First-principles data

MgBeZn2Se4 (space group I-42m); GGA-PBEsol; volume of the unit cell (16 atoms): 347.9 Å³; volume per atom: 21.74 Å³
TiPt3Ag2 (space group Cmmm); BEEF-vdW; volume of the unit cell: 197.8 Å³; number of atoms in the cell: 12